Simulation summary

compound, symmetry, method, crystal density [g/cm3]
Hf2V3Fe, R-3m, r2SCAN meta-GGA, 9.99